r2SCAN meta-GGA run on Sb2 Sc3 Se1 (C2/m, no. 12) finished: heat of formation = -1.34 eV atom⁻¹
r2SCAN meta-GGA run on Ti4PtLi (P4/mmm), -1.6% biaxial strain in the (110) plane finished: length of lattice vector a = 3.050 angstrom, c = 10.58 angstrom, crystal density = 6.642 g/cm^3, mean distance to the closest neighbouring atom = 2.735 angstrom, shortest Ti nearest-neighbour distance = 2.688 angstrom, longest Ti–neighbour distance in the first coordination sphere = 3.374 angstrom
r2SCAN+U ΔSCF, scaled to measurement run on Rb4Sr2ZrNbO7N (Pc) finished: estimated energy of the first Ce³⁺ 4f–5d absorption band = 2.18 eV
r2SCAN+U run on Bi2ZnMnO6 (P4mm) finished: magnitude of C_Q(Zn) = 14.9 MHz, highest pure quadrupole resonance frequency of zinc = 4.47 MHz, zz component of the Mn electric-field-gradient tensor in its principal axis system = 6.15 ×10²¹ V/m², Mn quadrupolar asymmetry parameter η_Q = 0.00, magnitude of C_Q(Mn) = 49.1 MHz, highest pure quadrupole resonance frequency of manganese = 14.7 MHz
r2SCAN meta-GGA run on In5 Mg1 Rh6 (Cmmm, no. 65) finished: perceptual lightness L* = 77, a* value = -1, b* (CIELAB color) = 5, CIELAB chroma C* = 5
r2SCAN meta-GGA run on orthorhombic ErVO3 finished: heat of formation = -3.35 eV atom⁻¹
r2SCAN meta-GGA run on Al3 Cu1 Hf2 (P6_3/mmc, no. 194) finished: magnitude of C_Q(Cu) = 15.5 MHz, highest pure quadrupole resonance frequency of copper = 7.77 MHz, zz component of the Al electric-field-gradient tensor in its principal axis system = 0.99 ×10²¹ V/m², Al quadrupolar asymmetry parameter η_Q = 0.34, magnitude of C_Q(Al) = 3.50 MHz, highest pure quadrupole resonance frequency of aluminum = 1.03 MHz
DFT-LDA run on Fe3Co4, (001) film, about 10 Å thick ({100} on the underlying cubic axes), with Mn for the outermost Co finished: calculated bandgap energy = 0.00 eV
r2SCAN meta-GGA run on C1 P1 Th2 (R-3m, no. 166) finished: unscreened Drude plasma frequency ħω_p = 3.95 eV, lowest principal unscreened plasma frequency = 3.88 eV, lowest volume plasmon energy E_p = 1.26 eV, spectral width of the transmission window above the plasmon = 0.00 eV, solar absorptance of an opaque sample = 60 %, visible light transmittance of a 10 nm film = 47 %
r2SCAN+rVV10 run on Ag1 As1 In2 S2 (I-4m2, no. 119), (001) slab, terminated by half a plane of Ag over S, from the bulk band edges finished: surface IP = 5.39 eV
r2SCAN+U run on CeCu3Cr4O12 (Im-3) finished: shear modulus μ = 116 GPa, Young's modulus E = 297 GPa, Poisson's ratio (μ) = 0.28, crystal density = 6.23 g/cm^3, bulk modulus −V(∂P/∂V) = 228 GPa, universal anisotropy index (5G_V/G_R + K_V/K_R − 6) = 0.03
r2SCAN with spin–orbit coupling run on F6 Rb2 Si1 (P6_3mc, no. 186) finished: spin-orbit-induced spin splitting in the valence band = 0.00 meV, magnitude of the conduction-band spin splitting = 0.00 meV
HSE06 hybrid DFT run on Hf3 In1 P1 (Cmcm, no. 63), +2.4% uniaxial deformation along [010] finished: mean atomic volume = 21.0 A^3/atom
HSE06 with spin–orbit coupling run on Ba2 Ge1 S4 (P2_1/m, no. 11), electron carriers finished: Seebeck coefficient at room temperature and a carrier concentration of 1e+18 cm⁻³ = -538 μV/K, Seebeck coefficient at room temperature and a carrier concentration of 1e+19 cm⁻³ = -342 μV/K, Seebeck coefficient at room temperature and a carrier concentration of 1e+20 cm⁻³ = -159 μV/K, Seebeck coefficient at room temperature and a carrier concentration of 1e+21 cm⁻³ = -32 μV/K
r2SCAN meta-GGA run on Ga9 Rh2 Sc3 (Immm, no. 71) finished: crystal density = 7.02 g/cm^3, energy above the lowest-energy combination of other phases = 20 meV atom⁻¹, cohesive energy = 4.13 eV atom⁻¹, total density of states (TDOS) at E_F = 0.31 per eV per atom
r2SCAN+rVV10 run on monolayer GeSe on VSe2 finished: unrelaxed work of adhesion = 0.374 J m-2, height of the monolayer above the substrate surface = 3.208 angstrom, contact work function = 5.236 eV, vacuum level with the sheet relative to that without it = -0.242 eV
r2SCAN with HSE06 band edges run on ordered Ga1.5Al0.5O3 (R-3, no. 148), Ho atom occupying a Ga lattice site (Ho_Ga), 6c site (0, 0, 0.18) finished: photoluminescence linewidth at room temperature for recombination of a conduction-band electron with the defect in charge state +1 = 0.75 eV
r2SCAN meta-GGA run on zinc-blende BeSe (F-43m) finished: mean atomic volume = 17.2 A^3/atom
DFT (PBEsol) run on Sr3Pd3Ga2Sn (Amm2) finished: mean atomic volume = 22.2 A^3/atom
r2SCAN meta-GGA run on O7 Pd1 S2 (P2_1/c, no. 14), (100) slab, terminated by Pd over half a plane of O and O finished: E − E_VBM of occupied surface states = 0.24 eV, energy separation of unfilled surface states below the conduction-band bottom = 0.48 eV, direction-averaged surface stress (tensile positive) = -0.4 N/m
r2SCAN meta-GGA run on Rb4PbU3O12 (Im-3m) finished: zz component of the Rb electric-field-gradient tensor in its principal axis system = 2.66 ×10²¹ V/m², Rb quadrupolar asymmetry parameter η_Q = 0.00, magnitude of C_Q(Rb) = 8.59 MHz, highest pure quadrupole resonance frequency of rubidium = 4.29 MHz, zz component of the Pb electric-field-gradient tensor in its principal axis system = 0.00 ×10²¹ V/m², zz component of the U electric-field-gradient tensor in its principal axis system = 35.1 ×10²¹ V/m²
r2SCAN meta-GGA run on Ag1 Al6 (R-3, no. 148) finished: density of states at the Fermi level = 0.34 per eV per atom
r2SCAN meta-GGA run on Lu2 Mo3 O12 (C2/c, no. 15) finished: first moment of the normalized lutetium partial phonon density of states = 122 cm-1, first moment of the normalized molybdenum partial phonon density of states = 286 cm-1, first moment of the normalized oxygen partial phonon density of states = 454 cm-1
r2SCAN meta-GGA run on Bi2 Ni2 Pr1 (P4/nmm, no. 129) finished: electron occupation of the 6p subshell per bismuth atom = 3.5, occupied Bi 6p band center relative to the Fermi level = -3.65 eV
r2SCAN+rVV10 run on C10H10N2O2 (P2_1/c, no. 14) finished: energy offset between the first and second valence bands = 0.00 eV
r2SCAN+rVV10 with HSE06 band edges run on Bi6 O12 Te1 (R-3, no. 148) finished: p-type pinning energy E_pin(p) − E_VBM = 0.86 eV, E_C − E_F at the n-type dopability limit = 1.26 eV
r2SCAN+rVV10 run on Ga1 Ge1 I3 (Cmcm, no. 63) finished: zz component of the Ga electric-field-gradient tensor in its principal axis system = 1.95 ×10²¹ V/m², Ga quadrupolar asymmetry parameter η_Q = 0.11, magnitude of C_Q(Ga) = 8.07 MHz, highest pure quadrupole resonance frequency of gallium = 4.04 MHz, zz component of the Ge electric-field-gradient tensor in its principal axis system = 1.36 ×10²¹ V/m², Ge quadrupolar asymmetry parameter η_Q = 0.01
r2SCAN meta-GGA run on Ag2 Al1 Sc3 (Cmmm, no. 65) finished: density of states at the Fermi level = 0.72 per eV per atom
r2SCAN+U run on Al1 Fe1 O3 (Pna2_1, no. 33), temperature: 300 K finished: median heat-carrier MFP = 40 nm, median heat-carrier speed = 4.1 km s⁻¹, thermal-conductivity-weighted median phonon lifetime = 9.4 ps
HSE06 hybrid DFT run on Fe1 Nb6 Sn2 (P31m, no. 157), As atom occupying a Sn lattice site (As_Sn), 1 of 6 replaced finished: substitution energy = -1.66 eV
an estimate of Ce³⁺'s light (r2SCAN+U ΔSCF and a learned potential's force constants, scaled to measurement) run on Ba1 Hf1 O6 Sn1 Sr1 (F-43m, no. 216) finished: estimated photon energy of 5d → 4f emission from trivalent cerium = 3.86 eV
r2SCAN meta-GGA run on Li2PbSiSeS3 (Cm) finished: zz component of the Si electric-field-gradient tensor in its principal axis system = 0.65 ×10²¹ V/m², Si quadrupolar asymmetry parameter η_Q = 0.26, zz component of the Se electric-field-gradient tensor in its principal axis system = 22.9 ×10²¹ V/m², Se quadrupolar asymmetry parameter η_Q = 0.76